Li3Y13O10N6 in R3m, No. 160 by r2SCAN => mean atomic volume 13.9 Å^3/atom
Y2ON in C2/c by r2SCAN => average Bader volume of Y 13.6 Å³, average Bader volume of O 13.9 Å³, average Bader volume of N 15.7 Å³
AuAsTe in Pca21 by r²SCAN+rVV10 and r²SCAN => maximum e33 over all directions 0.21 C/m², maximum d33 over all directions 2.8 pC/N, largest piezoelectric shear constant d 5.0 pC/N, magnitude of the hydrostatic piezoelectric coefficient dh 1.2 pC/N, maximum g33 over all directions 12.6 mV m/N, max. coupling kt² 0.2 %
Ba3Cd2Sb4 in C2/m by r²SCAN+rVV10 => average Bader volume of Ba 29.2 Å³, average Bader volume of Cd 24.8 Å³, average Bader volume of Sb 44.0 Å³
Sr2Ni4SnSb3 (strontium nickel tin antimonide) in P-4m2, No. 115 by r2SCAN => nickel 3d occupation number per atom 9.0, mean energy of the filled nickel 3d states measured from the Fermi level -1.75 eV, tin 5s occupation number per atom 1.6, mean energy of the filled tin 5s states measured from the Fermi level -7.54 eV, tin 5p occupation number per atom 3.1, mean energy of the filled tin 5p states measured from the Fermi level -3.17 eV
intermetallic Mg3Cu8Ga in R3m, No. 160 by r2SCAN => interband ε2 at 3 eV 8.1, interband ε2 at 5 eV 4.9
NbBrCl4 in P-1 by HSE06 => computed minimum direct band gap 2.96 eV
Sr2VMoO6 (strontium vanadium molybdenum oxide) in P2/m, No. 10 by r²SCAN+U => vanadium 3d occupation number per atom 3.1, DOS-weighted average of E − E_VBM over occupied V 3d states -2.82 eV, molybdenum 4d occupation number per atom 3.7, DOS-weighted average of E − E_VBM over occupied Mo 4d states -5.27 eV, oxygen 2p occupation number per atom 5.1, DOS-weighted average of E − E_VBM over occupied O 2p states -4.29 eV
CdGeN2 in I-42d, No. 122, at 600 K by r2SCAN => 50% thermal conductivity accumulation frequency at 100 nm grain size 73 cm-1, 90% thermal conductivity accumulation frequency at 100 nm grain size 213 cm-1
ZnN6 in P21/c, +1.5% uniaxial strain along [010], other dimensions held by r²SCAN+D3(BJ) => wavenumber of the lowest-lying optical phonon at the Brillouin zone centre (negative if imaginary) 29.92 cm-1
I4/mmm Ba2SnO4 (001)/P4/nmm CaHBr (001) stack by r²SCAN+rVV10 with HSE06 band edges => valence band offset ΔEv (positive if lower in the substrate) 2.18 eV, conduction band offset ΔEc (positive if lower in the substrate) 1.45 eV
ScVO4 (scandium vanadium oxide) in Cmcm, No. 63, Vac_V center by r²SCAN with HSE06 band edges (remark: further charges may be stable) => unpaired-electron count n_unp at a net charge of +2 1, unpaired-electron count n_unp at a net charge of +1 2, unpaired-electron count n_unp at a net charge of 0 1, unpaired-electron count n_unp at a net charge of -1 2, unpaired-electron count n_unp at a net charge of -2 1
ZrGe2O6 in P-31m, No. 162 by r2SCAN => rate of change of the band gap with pressure 22.6 meV/GPa, computed hydrostatic deformation potential of the gap (dE_g/dlnV) -5.30 eV, computed derivative of the smallest direct gap with respect to ln V -6.01 eV, bulk modulus 234 GPa
SrBi2Ta2O9 (strontium bismuth tantalum oxide) in I4/mmm, No. 139, (103) surface by r2SCAN => γ_surf 1.11 J m⁻²
intermetallic Fe4CoIr in C2/m, No. 12 by r²SCAN with spin–orbit coupling => anisotropy constant K 2.41 MJ/m³, E_MAE 0.22 meV per magnetic atom, anisotropy field Ba 2.7 T, magnetic hardness parameter √(K/(μ₀M_s²)) 0.77, theoretical (BH)_max 1026 kJ/m³, spin magnetization 2.27 T
HNO3 in P21/c by r²SCAN+rVV10 => mean atoms-in-molecules (AIM) charge on N 0.91 e, mean atoms-in-molecules (AIM) charge on H 0.66 e, mean atoms-in-molecules (AIM) charge on O -0.52 e
Pn-3m Ag2O (110)/F-43m GaAs (110) stack by r²SCAN+rVV10 with HSE06 band edges => valence band offset ΔEv (positive if lower in the substrate) -0.80 eV, conduction band offset ΔEc (positive if lower in the substrate) -1.07 eV
MgZn3Se3Te(11-20) surface in P3m1, No. 156, 8.2 Å film by HSE06 => computed band-gap energy 2.84 eV
Cs2NaPu3O12 (cesium sodium plutonium oxide) in R-3m, No. 166 by r2SCAN => formation energy per atom -2.38 eV/atom
Ba4Pt3O9 (barium platinum oxide) in P1, No. 1 by r2SCAN => electron DOS effective mass 2.4 mₑ, 300 K effective density of conduction-band states NC 9.5e+19 cm^-3, energy separation to the next conduction band 0.07 eV, hole effective mass mh* 13 mₑ, hole density-of-states effective mass 9.9 mₑ, 300 K effective density of valence-band states NV 7.8e+20 cm^-3
MgHgGe2As3P in P1, No. 1 by r2SCAN => wavenumber of the lowest-lying optical phonon at the Brillouin zone centre (negative if imaginary) 44.95 cm-1
Tm5Sb3 (thulium antimonide) in P6_3/mcm, No. 193 by r²SCAN+rVV10 (remark: 4f moments left out) => d ln μ/d ln V of the magnetic moment μ 2.53, bulk modulus 77.5 GPa
Rb2MgZn2S4 (rubidium magnesium zinc sulfide) in C2/m, No. 12 by r2SCAN => hole band mass in a direction inclined at 9° to [001] 0.70 mₑ, hole effective mass at 9° from the normal to the bc plane 4.5 mₑ, b-axis hole effective mass 6.3 mₑ
NbVIr2Ge2 (niobium vanadium iridium germanide) in Pm, No. 6 by r2SCAN => niobium 4d occupation number per atom 4.1, DOS-weighted average of E − E_VBM over occupied Nb 4d states -2.55 eV, vanadium 3d occupation number per atom 3.8, DOS-weighted average of E − E_VBM over occupied V 3d states -1.70 eV, iridium 5d occupation number per atom 7.9, DOS-weighted average of E − E_VBM over occupied Ir 5d states -3.37 eV